First-principles data

crystal; space group; case; theory; remark; result
Cu1 Ga1 Mg6; I4/mmm; -; DFT-r2SCAN; -; "number of electrons in occupied 3d states per Cu atom 9.8; copper 3d band centre (filled states only, Fermi level at zero) -3.21 eV; number of electrons in occupied 4s states per Ga atom 1.7; gallium 4s band centre (filled states only, Fermi level at zero) -6.45 eV; number of electrons in occupied 4p states per Ga atom 3.7; gallium 4p band centre (filled states only, Fermi level at zero) -2.87 eV"
La3 P1 S2; Immm; -; r2SCAN+rVV10; -; maximum ρλ over the transport axes 17.7 ×10⁻¹⁶ Ω m²
As2 Sc3 Se1; Immm; -; DFT-r2SCAN; -; "interband ε2 at 0.5 eV 2.5; interband ε2 at 0.75 eV 0.99; interband ε2 at 1 eV 0.82; interband ε2 at 1.25 eV 2.7; interband ε2 at 1.5 eV 5.2; interband ε2 at 2 eV 7.5"
C1 F1 N1 S1 Sn1; Pnma; (001)-oriented surface, top layer S, then SnC, from the bulk band edges; DFT-HSE06; -; surface electron affinity χ 2.65 eV
Ca1 O3 Sn1; R-3; sheared by +1.5% between the [0001] and [1-100] axes; DFT-r2SCAN; -; "energy difference ΔE with respect to the unstrained lattice 0.574 meV per atom; τ_shear 0.906 GPa"
BaP8; P-1; -; DFT-r2SCAN; -; "mass density 3.15 g cm⁻³; energy relative to competing phases 3 meV per atom; cohesive energy per atom 3.64 eV per atom"
LuPt on amorphous HfO2; -; -; DFT-r2SCAN; "a learned potential made the glass; this method failed a lab check: effective work function on HfO₂"; gate electrode EWF 3.54 eV
Ca1 In2 Ni2; C2/m; -; DFT-r2SCAN; -; "CIE 1976 lightness 80; CIELAB a* 2; CIELAB b* 8; CIELAB chroma C* 8"
chalcopyrite CdSiSb2; -; (110)-oriented surface, thickness t = 9.0 Å; DFT-r2SCAN; -; calculated direct band gap 0.574 eV
Bi1 K1 O8 W2; C2/c; for T = 300 K; DFT-r2SCAN; -; "frequency at which the normalised accumulated lattice thermal conductivity for 100 nm crystallites reaches 50% 71 cm⁻¹; frequency at which the normalised accumulated lattice thermal conductivity for 100 nm crystallites reaches 90% 438 cm⁻¹"
CoC4N2H4Cl2; Cmmm; (021)-oriented surface, top layer 2 H, then C2Cl, from the bulk band edges; r2SCAN+rVV10; -; surface ionization energy 6.03 eV
Ag2 Cd1 S2 Se2 Sn1; C2; -; r2SCAN+rVV10; -; B0 55 GPa